With hybrid DFT (HSE06), we obtain for interstitial H (H_i) in Ga2ZnSiAs4 (I-42m) a charge-state transition level (+/−) referenced to the VBM of 0.86 eV and a charge-state transition level (+/−) under the CBM of 0.82 eV.